First-principles data

With r2SCAN+rVV10, we obtain for C₁₅H₁₅NO₅ [P1̄, No. 2] an energy above hull of 211 meV/atom, a cohesive energy of 5.01 eV/atom and a density of 1.49 g/cm³.
With HSE06 + SOC, we obtain for Pd₄TiZrHfAs₄ [Pm, No. 6] a undoped Seebeck coefficient with scattering by density of states (300 K) of 7 μV/K, a undoped Seebeck coefficient with scattering by density of states (600 K) of 9 μV/K and a undoped Seebeck coefficient with scattering by density of states (900 K) of 12 μV/K.
Calculations on SnNiBa (001) [P2₁3, No. 198] (10.3-Å-thick slab) with MGGAC yield a work function of 3.04 eV.
With r2SCAN+rVV10 with HSE06 band edges, we obtain for Zn₃Mo₂O₉(001) on a RuAl₂(001) substrate a valence offset (film less substrate) of -2.99 eV and a conduction offset (film less substrate) of 0.82 eV.